First-principles data

We ran SevenNet-0 (machine-learned potential) on Sn3SeSTe in C2/c and found that its formation energy per atom is -0.37 eV atom⁻¹.